DFT results

r²SCAN with HSE06's shift predicts that amorphous Si28Te65Se7 (remark: a learned potential made the glass) has a refractive index at a wavelength of 1550 nm of 2.937.
r²SCAN with HSE06's shift predicts that non-crystalline GeSbTeSe (atomic ratio Ge:Sb:Te:Se = 14:49:17:20) (remark: a learned potential made the glass) has a refractive index at a wavelength of 1550 nm of 5.316.
r²SCAN with HSE06's shift gives non-crystalline SbTeSe (atomic ratio Sb:Te:Se = 20:43:37) (remark: a learned potential made the glass) a refractive index at a wavelength of 1550 nm of 4.437.
r²SCAN with HSE06's shift gives non-crystalline SbTe (atomic ratio Sb:Te = 58:42) (remark: a learned potential made the glass) a refractive index at a wavelength of 1550 nm of 5.637.
r²SCAN with HSE06's shift gives amorphous Sb26Ge12Te62 (remark: a learned potential made the glass) a refractive index at a wavelength of 1550 nm of 4.836.
r²SCAN with HSE06's shift predicts that amorphous Ge44Se32Te24 (remark: a learned potential made the glass) has a refractive index at a wavelength of 1550 nm of 3.707.
r²SCAN with HSE06's shift gives non-crystalline SbTe (atomic ratio Sb:Te = 12:88) (remark: a learned potential made the glass) a refractive index at a wavelength of 1550 nm of 5.353.
r²SCAN with HSE06's shift predicts that non-crystalline GeTeSeS (atomic ratio Ge:Te:Se:S = 13:11:27:49) (remark: a learned potential made the glass) has a refractive index at a wavelength of 1550 nm of 2.467.
r²SCAN with HSE06's shift predicts that non-crystalline AsPSe (atomic ratio As:P:Se = 13:9:78) (remark: a learned potential made the glass) has a refractive index at a wavelength of 1550 nm of 2.723.
r²SCAN with HSE06's shift predicts that amorphous Ge22Se52Te26 (remark: a learned potential made the glass) has a refractive index at a wavelength of 1550 nm of 2.931.
r²SCAN with HSE06's shift predicts that amorphous Ge40Si23S37 (remark: a learned potential made the glass) has a refractive index at a wavelength of 1550 nm of 3.107.
r²SCAN with HSE06's shift gives non-crystalline AsSbS (atomic ratio As:Sb:S = 29:35:36) (remark: a learned potential made the glass) a refractive index at a wavelength of 1550 nm of 3.581.
r²SCAN with HSE06's shift gives non-crystalline GeSbSe (atomic ratio Ge:Sb:Se = 11:34:55) (remark: a learned potential made the glass) a refractive index at a wavelength of 1550 nm of 3.300.
r²SCAN with HSE06's shift predicts that non-crystalline GeAsTe (atomic ratio Ge:As:Te = 6:39:55) (remark: a learned potential made the glass) has a refractive index at a wavelength of 1550 nm of 4.322.
r²SCAN with HSE06's shift gives non-crystalline GaAsSe (atomic ratio Ga:As:Se = 17:23:60) (remark: a learned potential made the glass) a refractive index at a wavelength of 1550 nm of 2.747.
r²SCAN with HSE06's shift predicts that amorphous Sb39Ga21Te40 (remark: a learned potential made the glass) has a refractive index at a wavelength of 1550 nm of 4.552.
r²SCAN with HSE06's shift predicts that amorphous Ge35Sb21Se44 (remark: a learned potential made the glass) has a refractive index at a wavelength of 1550 nm of 3.950.
r²SCAN with HSE06's shift predicts that non-crystalline GeAsTe (atomic ratio Ge:As:Te = 5:21:74) (remark: a learned potential made the glass) has a refractive index at a wavelength of 1550 nm of 4.745.
r²SCAN with HSE06's shift gives amorphous Ge32Sb5Te63 (remark: a learned potential made the glass) a refractive index at a wavelength of 1550 nm of 4.672.